{"compound": "Nb5Mo3C4", "space_group": "Cm, no. 8", "method": "DFT-HSE06", "unit cell volume (Z = 2) [Å³]": 317.9}
{"compound": "NaLiCaBr4", "space_group": "Cm, no. 8", "method": "DFT-PBEsol", "remark": "doubtful", "unit cell volume [Å³]": 393.5, "number of formula units Z": 2}
{"compound": "NaYbSe2", "space_group": "R-3m", "method": "DFT-r2SCAN", "unit cell volume (hexagonal axes, 12 atoms) [Å³]": 294.4}
{"compound": "Ca3Sn2PbTe6", "space_group": "C2/m, no. 12", "method": "optB88-vdW", "unit cell volume (Z = 2) [Å³]": 792.5}